DFT results

Calculations on Zn_i in Hg2Cd2ZnSe5 (No. 119) with a hydrogen-like model (on r2SCAN+rVV10's band mass) (remark: a hydrogen-like estimate) yield a defect's donor level by DD-RSH-CAM, below the conduction-band bottom of 0.00 eV and a defect's deepest level by DD-RSH-CAM, from the nearer band edge of 0.02 eV.

Calculations on HfZr14Ti (Amm2) with r2SCAN yield a site moments (Ti) of 0.90 μB.

With r2SCAN, we obtain for Ba2Pt4CuGe3 (P-4m2) a reflectance (450 nm) of 40 %, a reflectance (550 nm) of 48 %, a reflectance (633 nm) of 49 % and a reflectance (650 nm) of 51 %.

Calculations on NbTeSe (No. 160) with r2SCAN+rVV10 yield a reflectance (450 nm) of 37 %, a reflectance (550 nm) of 35 %, a reflectance (633 nm) of 36 % and a reflectance (650 nm) of 35 %.

Calculations on the (010) surface plane of AuAlS2 (No. 13) (thickness t = 3.5 Å) with PBEsol yield a theoretical band gap of 1.72 eV.

Calculations on the (102) surface plane of zinc titanium nitride (No. 122) (ZnTiN2 termination above ZnTiN2) with r2SCAN yield a surface energy of 1.91 J/m².

Calculations on v_Au^{0} in LaAuGe (No. 186) (Au-rich conditions) with r2SCAN yield a unrelaxed formation energy of 1.63 eV.

With r2SCAN with HSE06 band edges, we obtain for Cu vacancy in Cu2B2SeS3 (C2) (in the growth that favours it most) a formation energy with Fermi level at valence band top (charge 0) of 0.71 eV and a formation energy with Fermi level at valence band top (charge -1) of 0.80 eV.

With r2SCAN, we obtain for the (0001) surface of Sr3Cu2Zn2As4 (P-3m1) (ending in Zn over As) a surface energy of 0.52 J/m².

With r2SCAN + spin-orbit coupling, we obtain for potassium cuprate(III) (No. 63) (remark: The undoped crystal's own electrons and holes change the coefficient by 10 μV/K or more up to 10¹⁸ per cm³ at 900 K, and the second set's often at heavier doping and lower temperature too. Those values hang on the gap, and on giving electrons and holes the same relaxation time. r2SCAN usually makes a gap too narrow. HSE06 gives these bands a gap of 2.97 eV) a undoped conductivity over relaxation time (600 K) of 0.00010 ×10¹⁸ per Ω m s and a undoped conductivity over relaxation time (900 K) of 0.010 ×10¹⁸ per Ω m s.

Calculations on Nb6Mo5Ge (No. 71) with r2SCAN yield an interband ε2 (0.5 eV) of 78, an interband ε2 (0.75 eV) of 75, an interband ε2 (1 eV) of 56, an interband ε2 (1.25 eV) of 46, an interband ε2 (1.5 eV) of 46 and an interband ε2 (2 eV) of 33.

Calculations on Zr8In2C3N3 (P-3m1) with r2SCAN yield a mean interband ε2 from 800 to 2500 nm of 35.

Calculations on Hf substituting for Cr in C11b Cr2Al (I4/mmm) (1 in 18) with r2SCAN yield a lattice constant a of 2.977 Å, a lattice constant c of 8.656 Å, a mean distance from the doped site to its 4 nearest neighbours of 2.537 Å and a change in volume per atom of 3.522 %.

Calculations on SrRuIn4 (No. 51) with r2SCAN yield a resistivity times mean free path along worst axis of 33.8 ×10⁻¹⁶ Ω m².

With HSE06, we obtain for SmCuPb (No. 186) a undoped conductivity over relaxation time (300 K) of 82 ×10¹⁸ per Ω m s, a undoped conductivity over relaxation time (600 K) of 83 ×10¹⁸ per Ω m s and a undoped conductivity over relaxation time (900 K) of 84 ×10¹⁸ per Ω m s.

With r2SCAN, we obtain for Ba2AmTaO6 (No. 12) an effective density of valence states at 300 K of 2.4e+20 per cm³, a distance to the next valence band of its spin of 0.13 eV and a distance to the valence top of the other spin of 2.54 eV.